{"formula": "a-Ge16As9P7Se68", "xc": "r2SCAN+rVV10", "remark": "a learned potential made the glass", "phonon entropy Sph (T = 300 K) [k_B per atom]": 4.80, "zero-point energy per atom [meV/atom]": 29.2}
{"formula": "amorphous Ga40Sn33In27 oxide", "xc": "r2SCAN+rVV10", "remark": "a learned potential made the glass", "phonon entropy Sph (T = 300 K) [k_B per atom]": 2.42, "zero-point energy per atom [meV/atom]": 67.5}
{"formula": "Ti39Al30W25Ta6 amorphous alloy", "xc": "r2SCAN meta-GGA", "remark": "a learned potential made the glass; some cells are partly ordered", "phonon entropy Sph (T = 300 K) [k_B per atom]": 3.64, "zero-point energy per atom [meV/atom]": 37.9}
{"formula": "Co73B22Zr5 amorphous alloy", "xc": "r2SCAN meta-GGA", "remark": "a learned potential made the glass", "phonon entropy Sph (T = 300 K) [k_B per atom]": 2.99, "zero-point energy per atom [meV/atom]": 49.8}
{"formula": "amorphous Sb39Ag5Se56", "xc": "r2SCAN+rVV10", "remark": "a learned potential made the glass", "phonon entropy Sph (T = 300 K) [k_B per atom]": 5.51, "zero-point energy per atom [meV/atom]": 21.2}
{"formula": "a-As29Se71", "xc": "r2SCAN+rVV10", "remark": "a learned potential made the glass", "phonon entropy Sph (T = 300 K) [k_B per atom]": 5.17, "zero-point energy per atom [meV/atom]": 25.5}
{"formula": "amorphous 83.5Ta2O5–16.5TiO2 (mol%)", "xc": "r2SCAN+rVV10", "remark": "a learned potential made the glass", "phonon entropy Sph (T = 300 K) [k_B per atom]": 2.43, "zero-point energy per atom [meV/atom]": 72.0}
{"formula": "amorphous Hf50Mg26Al24 oxynitride with 50% N", "xc": "r2SCAN+rVV10", "remark": "a learned potential made the glass", "phonon entropy Sph (T = 300 K) [k_B per atom]": 2.19, "zero-point energy per atom [meV/atom]": 73.8}
{"formula": "amorphous 62.6SnO2–25.7ZnO–11.7In2O3 (mol%)", "xc": "r2SCAN+rVV10", "remark": "a learned potential made the glass", "phonon entropy Sph (T = 300 K) [k_B per atom]": 2.54, "zero-point energy per atom [meV/atom]": 64.9}
{"formula": "amorphous 40.8Ta2O5–35.2SiO2–23.9HfO2 (mol%)", "xc": "r2SCAN+rVV10", "remark": "a learned potential made the glass", "phonon entropy Sph (T = 300 K) [k_B per atom]": 2.32, "zero-point energy per atom [meV/atom]": 78.7}
{"formula": "amorphous 62SiO2–29CaO–9ZrO2 (mol%)", "xc": "r2SCAN+rVV10", "remark": "a learned potential made the glass", "phonon entropy Sph (T = 300 K) [k_B per atom]": 1.97, "zero-point energy per atom [meV/atom]": 90.2}
{"formula": "amorphous Sn38Zn34Ga28 oxide", "xc": "r2SCAN+rVV10", "remark": "a learned potential made the glass", "phonon entropy Sph (T = 300 K) [k_B per atom]": 2.48, "zero-point energy per atom [meV/atom]": 66.2}